r2SCAN predicts that AlAu4CaGa2 in No. 166 has a Fermi-level DOS including spin-orbit effects of 0.30 per eV per atom.

r2SCAN gives BaMg2Pt in No. 63 a Fermi-level DOS including spin-orbit effects of 0.53 per eV per atom.

r2SCAN predicts that Hf2N2Te in No. 164 has a Fermi-level DOS including spin-orbit effects of 0.09 per eV per atom.

r2SCAN gives ScHf2Ni2 in P4/mbm a Fermi-level DOS including spin-orbit effects of 0.89 per eV per atom and an atomisation energy per atom including spin-orbit effects of 5.40 eV atom⁻¹.

r2SCAN predicts that CrW2 in No. 63 has a Fermi-level DOS including spin-orbit effects of 0.44 per eV per atom and an atomisation energy per atom including spin-orbit effects of 6.08 eV atom⁻¹.

r2SCAN predicts that Au3SiSr in No. 107 has a Fermi-level DOS including spin-orbit effects of 0.36 per eV per atom.

r2SCAN predicts that CoLa4Sn2 in No. 11 has a Fermi-level DOS including spin-orbit effects of 0.51 per eV per atom.

r2SCAN gives U3Ga5 in Cmcm a Fermi-level DOS including spin-orbit effects of 0.80 per eV per atom.